Computed values

1. WAsBr [P-6m2]: rev-vdW-DF2 conventional cell volume (6 atoms) 119.1 Å³
2. Mo4CoGaS8 [F-43m]: PET-OMat-S (machine-learned potential) unit cell volume (Z = 4) 975.5 Å³
3. HfSi3O8 [R3m]: PBE volume of the unit cell (hexagonal axes) 719.5 Å³, number of atoms in the cell 36
4. zinc-blende InP [F-43m]: r²SCAN cell volume V (Z = 4) 205.9 Å³
5. YB3O6 [C2/c]: r²SCAN+rVV10 volume of the unit cell 378.4 Å³, number of formula units Z 4
6. Sn2CdZnO4 [P4/mmm]: PBE unit cell volume 116.1 Å³, number of formula units Z 1
7. Pd8RuSe15 [R3]: r²SCAN+rVV10 volume of the conventional unit cell (hexagonal axes) 1418 Å³, number of formula units Z 3
8. HfSiO4 [P-421m]: r²SCAN volume of the conventional unit cell (12 atoms) 119.9 Å³
9. MgMnCo4 [F-43m]: r²SCAN conventional cell volume 304.8 Å³, number of atoms in the cell 24
10. LuAl3Se6 [P-31c]: r²SCAN volume of the conventional unit cell (Z = 2) 701.4 Å³
11. NaYbO2 [R-3m]: r²SCAN volume of the unit cell (hexagonal axes) 155.9 Å³, number of formula units Z 3
12. YIr2Al4 [Pnma]: r²SCAN unit cell volume 478.5 Å³, number of atoms in the cell 28
13. Tl2Pu2Cl7 [Cmmm]: r²SCAN+rVV10 unit cell volume 650.3 Å³, number of atoms in the cell 22, volume per atom 29.56 Å³
14. NbRuCuAl [Pmmm]: PBEsol conventional cell volume 56.97 Å³, number of formula units Z 1, volume per atom 14.24 Å³
15. Ag3TaTe4 [P-43m]: r²SCAN unit cell volume 267.9 Å³, number of formula units Z 1
16. CaHgAs [C2/m]: PBEsol volume of the unit cell 298.6 Å³, number of atoms in the cell 12